r2SCAN + spin-orbit coupling run on Cs2Zn3S4 [Ibam, no. 72], electrons in the conduction band finished: highest power factor over relaxation time (with a coefficient of at least 100 microvolt per K, 300 K) = 5.2 ×10¹⁰ W/(m K² s), highest power factor over relaxation time (with a coefficient of at least 100 microvolt per K, 600 K) = 19 ×10¹⁰ W/(m K² s)
HSE06 + spin-orbit coupling run on CsBe2(BO3)F2 [R32, no. 155], electrons in the conduction band finished: highest power factor over relaxation time (300 K) = 3.0 ×10¹⁰ W/(m K² s), highest power factor over relaxation time (600 K) = 8.2 ×10¹⁰ W/(m K² s), highest power factor over relaxation time (900 K) = 15 ×10¹⁰ W/(m K² s)
HSE06 + spin-orbit coupling run on half-Heusler TiCoSb, electrons in the conduction band finished: highest power factor over relaxation time (300 K) = 17 ×10¹⁰ W/(m K² s), highest power factor over relaxation time (600 K) = 46 ×10¹⁰ W/(m K² s), highest power factor over relaxation time (900 K) = 75 ×10¹⁰ W/(m K² s)
r2SCAN + spin-orbit coupling run on Ge2S3 [Pnma, no. 62], holes (remark: The undoped crystal's own electrons and holes change the coefficient by 10 μV/K or more up to 10¹⁹ per cm³ at 600 K and up to 10¹⁹ at 900 K, and the second set's often at heavier doping and lower temperature too. Those values, of which some even have their sign reversed, hang on the gap, and on giving electrons and holes the same relaxation time. r2SCAN usually makes a gap too narrow. HSE06 gives these bands a gap of 0.99 eV) finished: highest power factor over relaxation time (300 K) = 6.8 ×10¹⁰ W/(m K² s), highest power factor over relaxation time (600 K) = 17 ×10¹⁰ W/(m K² s), highest power factor over relaxation time (900 K) = 24 ×10¹⁰ W/(m K² s)
HSE06 + spin-orbit coupling run on OsTe2 [Pnnm], electrons finished: highest power factor over relaxation time (with a coefficient of at least 100 microvolt per K, 300 K) = 5.2 ×10¹⁰ W/(m K² s), highest power factor over relaxation time (with a coefficient of at least 100 microvolt per K, 600 K) = 15 ×10¹⁰ W/(m K² s)
HSE06 + spin-orbit coupling run on Zn4BeS5 [I-4m2, no. 119], electrons in the conduction band finished: highest power factor over relaxation time (300 K) = 3.5 ×10¹⁰ W/(m K² s), highest power factor over relaxation time (600 K) = 12 ×10¹⁰ W/(m K² s), highest power factor over relaxation time (900 K) = 23 ×10¹⁰ W/(m K² s)
r2SCAN + spin-orbit coupling run on HgGa4P4Se [R3m], holes (remark: The undoped crystal's own electrons and holes change the coefficient by 10 μV/K or more up to 10¹⁸ per cm³ at 900 K, and the second set's often at heavier doping and lower temperature too. Those values hang on the gap, and on giving electrons and holes the same relaxation time. r2SCAN usually makes a gap too narrow. HSE06 gives these bands a gap of 1.53 eV) finished: highest power factor over relaxation time (300 K) = 3.3 ×10¹⁰ W/(m K² s), highest power factor over relaxation time (600 K) = 9.7 ×10¹⁰ W/(m K² s), highest power factor over relaxation time (900 K) = 17 ×10¹⁰ W/(m K² s)
HSE06 + spin-orbit coupling run on AgCuAl2Se4 [I-42m, no. 121], holes finished: highest power factor over relaxation time (300 K) = 11 ×10¹⁰ W/(m K² s), highest power factor over relaxation time (600 K) = 36 ×10¹⁰ W/(m K² s), highest power factor over relaxation time (900 K) = 57 ×10¹⁰ W/(m K² s)
r2SCAN + spin-orbit coupling run on CdCON2H4Cl2 [P-1, no. 2], holes (remark: The holes are so heavy that they may hop rather than move in bands, which the calculation assumes) finished: highest power factor over relaxation time (300 K) = 5.6 ×10¹⁰ W/(m K² s), highest power factor over relaxation time (600 K) = 4.8 ×10¹⁰ W/(m K² s), highest power factor over relaxation time (900 K) = 4.0 ×10¹⁰ W/(m K² s)
HSE06 + spin-orbit coupling run on Zn2ScSbO6 [R3, no. 146], holes finished: highest power factor over relaxation time (300 K) = 22 ×10¹⁰ W/(m K² s), highest power factor over relaxation time (600 K) = 35 ×10¹⁰ W/(m K² s), highest power factor over relaxation time (900 K) = 37 ×10¹⁰ W/(m K² s)
r2SCAN + spin-orbit coupling run on TiCoRuAl [F-43m, no. 216], holes (remark: The undoped crystal's own electrons and holes change the coefficient by 10 μV/K or more up to 10¹⁹ per cm³ at 300 K, up to 10²⁰ at 600 K and up to 10²⁰ at 900 K, and the second set's often at heavier doping and lower temperature too. Those values hang on the gap, and on giving electrons and holes the same relaxation time. HSE06 gives these bands a gap of 0.80 eV) finished: highest power factor over relaxation time (with a coefficient of at least 100 microvolt per K, 900 K) = 48 ×10¹⁰ W/(m K² s)
r2SCAN + spin-orbit coupling run on BaSrMgAsP [Cmc2_1, no. 36], electrons in the conduction band finished: highest power factor over relaxation time (300 K) = 3.7 ×10¹⁰ W/(m K² s), highest power factor over relaxation time (600 K) = 13 ×10¹⁰ W/(m K² s), highest power factor over relaxation time (900 K) = 26 ×10¹⁰ W/(m K² s)
HSE06 + spin-orbit coupling run on beta-Zr2O(PO4)2, holes finished: highest power factor over relaxation time (300 K) = 9.4 ×10¹⁰ W/(m K² s), highest power factor over relaxation time (600 K) = 18 ×10¹⁰ W/(m K² s), highest power factor over relaxation time (900 K) = 21 ×10¹⁰ W/(m K² s)
HSE06 + spin-orbit coupling run on Cu(NH3)2Br [C2/c, no. 15], electrons in the conduction band finished: highest power factor over relaxation time (300 K) = 3.0 ×10¹⁰ W/(m K² s), highest power factor over relaxation time (600 K) = 8.2 ×10¹⁰ W/(m K² s), highest power factor over relaxation time (900 K) = 15 ×10¹⁰ W/(m K² s)
HSE06 + spin-orbit coupling run on Ag2GeTe2S [Cmc2_1, no. 36], electrons in the conduction band finished: highest power factor over relaxation time (300 K) = 7.2 ×10¹⁰ W/(m K² s), highest power factor over relaxation time (600 K) = 16 ×10¹⁰ W/(m K² s), highest power factor over relaxation time (900 K) = 21 ×10¹⁰ W/(m K² s)
HSE06 + spin-orbit coupling run on Li5AlS4 [P2_1/m, no. 11], electrons in the conduction band finished: highest power factor over relaxation time (300 K) = 8.3 ×10¹⁰ W/(m K² s), highest power factor over relaxation time (600 K) = 23 ×10¹⁰ W/(m K² s), highest power factor over relaxation time (900 K) = 41 ×10¹⁰ W/(m K² s)
HSE06 + spin-orbit coupling run on arsenopyrite-type RuSbS, holes finished: highest power factor over relaxation time (with a coefficient of at least 100 microvolt per K, 300 K) = 15 ×10¹⁰ W/(m K² s)
r2SCAN + spin-orbit coupling run on Zn2Sn2As3N [C2], holes (remark: The undoped crystal's own electrons and holes change the coefficient by 10 μV/K or more up to 10¹⁹ per cm³ at 300 K, up to 10²⁰ at 600 K and up to 10²⁰ at 900 K, and the second set's often at heavier doping and lower temperature too. Those values, of which some even have their sign reversed, hang on the gap, and on giving electrons and holes the same relaxation time. r2SCAN usually makes a gap too narrow. HSE06 gives these bands a gap of 0.27 eV) finished: highest power factor over relaxation time (with a coefficient of at least 100 microvolt per K, 300 K) = 6.8 ×10¹⁰ W/(m K² s), highest power factor over relaxation time (with a coefficient of at least 100 microvolt per K, 600 K) = 34 ×10¹⁰ W/(m K² s)
HSE06 + spin-orbit coupling run on MoAl3 [C2/m, no. 12], electrons in the conduction band finished: highest power factor over relaxation time (300 K) = 7.5 ×10¹⁰ W/(m K² s), highest power factor over relaxation time (600 K) = 24 ×10¹⁰ W/(m K² s), highest power factor over relaxation time (900 K) = 41 ×10¹⁰ W/(m K² s)
HSE06 + spin-orbit coupling run on MgBeS2 [Cm], electrons finished: highest power factor over relaxation time (300 K) = 9.4 ×10¹⁰ W/(m K² s), highest power factor over relaxation time (600 K) = 25 ×10¹⁰ W/(m K² s), highest power factor over relaxation time (900 K) = 42 ×10¹⁰ W/(m K² s)
HSE06 + spin-orbit coupling run on GaSiTe [R-3m, no. 166], electrons in the conduction band finished: highest power factor over relaxation time (with a coefficient of at least 100 microvolt per K, 300 K) = 13 ×10¹⁰ W/(m K² s), highest power factor over relaxation time (with a coefficient of at least 100 microvolt per K, 600 K) = 43 ×10¹⁰ W/(m K² s)
HSE06 + spin-orbit coupling run on Ge2SeS [P21/m], electrons finished: highest power factor over relaxation time (300 K) = 27 ×10¹⁰ W/(m K² s), highest power factor over relaxation time (600 K) = 61 ×10¹⁰ W/(m K² s), highest power factor over relaxation time (900 K) = 95 ×10¹⁰ W/(m K² s)
HSE06 + spin-orbit coupling run on BiSb3Te3S3 [Cm], holes finished: highest power factor over relaxation time (with a coefficient of at least 100 microvolt per K, 300 K) = 1.5 ×10¹⁰ W/(m K² s), highest power factor over relaxation time (with a coefficient of at least 100 microvolt per K, 600 K) = 17 ×10¹⁰ W/(m K² s)
r2SCAN + spin-orbit coupling run on Cu2MgSnSe4 [I-4], electrons (remark: The undoped crystal's own electrons and holes change the coefficient by 10 μV/K or more up to 10¹⁸ per cm³ at 600 K and up to 10¹⁹ at 900 K, and the second set's often at heavier doping and lower temperature too. Those values hang on the gap, and on giving electrons and holes the same relaxation time. r2SCAN usually makes a gap too narrow. HSE06 gives these bands a gap of 0.93 eV) finished: highest power factor over relaxation time (with a coefficient of at least 100 microvolt per K, 300 K) = 0.93 ×10¹⁰ W/(m K² s), highest power factor over relaxation time (with a coefficient of at least 100 microvolt per K, 600 K) = 12 ×10¹⁰ W/(m K² s)
HSE06 + spin-orbit coupling run on alpha-CsPbCl3, electrons in the conduction band finished: highest power factor over relaxation time (with a coefficient of at least 100 microvolt per K, 900 K) = 9.3 ×10¹⁰ W/(m K² s)
r2SCAN + spin-orbit coupling run on Ba4Zr3TiO12 [P4/mmm], holes finished: highest power factor over relaxation time (300 K) = 20 ×10¹⁰ W/(m K² s), highest power factor over relaxation time (600 K) = 36 ×10¹⁰ W/(m K² s), highest power factor over relaxation time (900 K) = 50 ×10¹⁰ W/(m K² s)
r2SCAN + spin-orbit coupling run on Zn2Sn2Sb3P [C2, no. 5], electrons in the conduction band (remark: The undoped crystal's own electrons and holes change the coefficient by 10 μV/K or more up to 10¹⁹ per cm³ at 600 K and up to 10¹⁹ at 900 K, and the second set's often at heavier doping and lower temperature too. Those values hang on the gap, and on giving electrons and holes the same relaxation time. r2SCAN usually makes a gap too narrow. HSE06 gives these bands a gap of 0.55 eV) finished: highest power factor over relaxation time (300 K) = 11 ×10¹⁰ W/(m K² s), highest power factor over relaxation time (600 K) = 36 ×10¹⁰ W/(m K² s), highest power factor over relaxation time (900 K) = 64 ×10¹⁰ W/(m K² s)
HSE06 + spin-orbit coupling run on Al2CS [I-42d, no. 122], electrons in the conduction band finished: highest power factor over relaxation time (300 K) = 4.5 ×10¹⁰ W/(m K² s), highest power factor over relaxation time (600 K) = 16 ×10¹⁰ W/(m K² s), highest power factor over relaxation time (900 K) = 31 ×10¹⁰ W/(m K² s)
r2SCAN + spin-orbit coupling run on BaPd(SeO3)2 [C2/c, no. 15], holes finished: highest power factor over relaxation time (300 K) = 4.9 ×10¹⁰ W/(m K² s), highest power factor over relaxation time (600 K) = 10 ×10¹⁰ W/(m K² s), highest power factor over relaxation time (900 K) = 12 ×10¹⁰ W/(m K² s)
HSE06 + spin-orbit coupling run on BaCa(SO4)2 [P-3m1, no. 164], holes finished: highest power factor over relaxation time (300 K) = 9.9 ×10¹⁰ W/(m K² s), highest power factor over relaxation time (600 K) = 19 ×10¹⁰ W/(m K² s), highest power factor over relaxation time (900 K) = 23 ×10¹⁰ W/(m K² s)
r2SCAN + spin-orbit coupling run on HgCd4Se5 [R3m, no. 160], holes (remark: The undoped crystal's own electrons and holes change the coefficient by 10 μV/K or more up to 10¹⁸ per cm³ at 600 K and up to 10¹⁹ at 900 K, and the second set's often at heavier doping and lower temperature too. Those values, of which some even have their sign reversed, hang on the gap, and on giving electrons and holes the same relaxation time. r2SCAN usually makes a gap too narrow. HSE06 gives these bands a gap of 0.86 eV) finished: highest power factor over relaxation time (300 K) = 3.2 ×10¹⁰ W/(m K² s)
HSE06 + spin-orbit coupling run on KAlMo2O8 [P-3m1, no. 164], electrons in the conduction band (remark: The electrons are so heavy that they may hop rather than move in bands, which the calculation assumes) finished: highest power factor over relaxation time (300 K) = 21 ×10¹⁰ W/(m K² s), highest power factor over relaxation time (600 K) = 23 ×10¹⁰ W/(m K² s), highest power factor over relaxation time (900 K) = 21 ×10¹⁰ W/(m K² s)